C16H34Cu2N8O2PtS4 [P-1] | r2SCAN+rVV10 | total magnetic moment per atom 0.0 μ_B/atom
rhombohedral potassium magnesium carbonate (K2Mg(CO3)2) [R-3m, #166] | r2SCAN | static dielectric constant ε_0 6
rhombohedral Ti3Ru4Ga [R-3m, #166], 99Ru Mössbauer spectroscopy | r2SCAN | ⟨δ⟩ relative to Ru metal -0.16 mm/s
hexagonal La2BiAs [P63/mmc, #194] | r2SCAN+rVV10 | resistivity–mean free path product along the worst axis 174 ×10⁻¹⁶ Ω m²